HSE06+D3 gives RuO4 (C2/c, No. 15) (at 3 GPa) a calculated smallest direct gap of 3.733 eV.
r2SCAN+U gives Ca5Co2Sc2O12 (C2, No. 5) a density of 3.90 g/cm³ and an energy above competing phases of 71 meV/atom.
DFT-HSE06 gives RbSc2Cl6 (C2/m) a sizes of the largest moments within atomic spheres (Sc) of 0.31 μB.
DFT-HSE06 predicts that F replacing O in LaSb5O12 (R-3m, No. 166) (site 18h at 0.12 0.88 0.13) has a transition level above valence band (+1/-1) of 3.63 eV and a transition level below conduction band (+1/-1) of 1.07 eV.
r2SCAN+rVV10 shifted to the HSE06 gap gives Rb3Sc2Cl9 (R-3c, No. 167) a refractive index at 589 nm (across c) of 1.78 and a refractive index at 589 nm (along c) of 1.75.
DFT-HSE06 predicts that Ag5Sn (P-62m, No. 189) (-2% biaxial strain in the (0001) plane) has a volume of 18 Å³ per atom.
DFT-r2SCAN predicts that HfTi3Sb2 (Pmc21) has an electrons per atom (filled shells, Hf 5d) of 3.3, a band centre from the Fermi level (filled shells, Hf 5d) of -2.13 eV, an electrons per atom (filled shells, Ti 3d) of 3.1, a band centre from the Fermi level (filled shells, Ti 3d) of -1.32 eV, an electrons per atom (filled shells, Sb 5s) of 1.5 and a band centre from the Fermi level (filled shells, Sb 5s) of -10.49 eV.
DFT-r2SCAN gives CaY2Pd3Al3 (Amm2) a colour CIELAB (L*) of 74, a colour CIELAB (a*) of 6, a colour CIELAB (b*) of 4 and a colour CIELAB (C*) of 7.
DFT-r2SCAN predicts that BaAu3In2 (Cmcm, No. 63) has a field gradient Vzz (Ba) of -1.72 ×10²¹ V/m², a field gradient's asymmetry (Ba) of 0.48, a quadrupole coupling size (Ba) of 9.83 MHz, a highest NQR line (Ba) of 5.10 MHz, a field gradient Vzz (In) of 7.75 ×10²¹ V/m² and a field gradient's asymmetry (In) of 0.38.
DFT-r2SCAN predicts that BaPtCu2 (R3m, No. 160) has a permittivity at 633 nm (ε1) of -0.22 and a permittivity at 633 nm (ε2) of 11.
DFT-HSE06 gives PdPt2AsTe (P21/m, No. 11) (remark: doubtful: it includes the strain energy of another functional's geometry) a formation energy of -0.4 eV per atom.
DFT-r2SCAN gives IrPdZnAl (P4mm, No. 99) an interband ε2 (0.5 eV) of 22, an interband ε2 (0.75 eV) of 17, an interband ε2 (1 eV) of 16, an interband ε2 (1.25 eV) of 18, an interband ε2 (1.5 eV) of 20 and an interband ε2 (2 eV) of 16.